Formula & Case & Functional & Tensile surface stress averaged over directions [N/m] \\
\hline
CsCl-type YbRh (100) surface & outermost layer a half-occupied layer of Rh, subsurface Yb & r2SCAN & -1.1 \\